HSE06 (on a learned potential's structures, which DFT didn't relax again where its forces were small, with any size correction from that potential's own relaxations, and in HSE06's lattice) gives In₂SnO₅ in Cmcm, #63 (ion: O, by: vacancy, directions: 3) (remark: here with no correction for the supercell's size) an Em(V_O) for 3D percolation (HSE06) of 1.68 eV.